According to r2SCAN, Ba2SrY2Cu2PtO10 (C2/m) has an energy above hull of 0.0 meV/atom, a cohesive energy of 5.54 eV/atom, a density of 6.73 g/cm³ and a formation energy with spin-orbit coupling of -2.434 eV/atom.